Simulation summary

Within PET-OMat-S (machine-learned potential), Eu2H3Cl in P-3m1 is found to have a cell volume V of 95.95 Å³ and a number of atoms in the cell of 6.
Within DFT-PBEsol, tetragonal Pb2AsVO6 in P4/mmm is found to have a cell volume V (10 atoms) of 118.2 Å³.
orthorhombic ZrCoSi in Pnma was studied in optPBE-vdW, where its cell volume V (Z = 4) equals 179.6 Å³.
monoclinic Li4Ti5V3O16 in Cm was studied in r²SCAN+U, where its unit-cell volume equals 568.4 Å³ and its number of formula units Z equals 2.
triclinic CrSi4O10 in P-1 was studied in r²SCAN+U, where its cell volume V (Z = 2) equals 460.2 Å³.
CaPbGe2O6 in Fm-3m was studied in MACE-MPA-0 (machine-learned potential), where its unit cell volume (Z = 4) equals 460.8 Å³ and its volume per atom equals 11.52 Å³.
Within DFT-r2SCAN, trigonal Ac2O2Te in P-3m1 is found to have a volume of the unit cell of 125.5 Å³ and a number of atoms in the cell of 5.
monoclinic YAlSc4N6 in Cm was studied in DFT-r2SCAN, where its volume of the conventional unit cell (24 atoms) equals 275.8 Å³ and its volume per atom equals 11.49 Å³.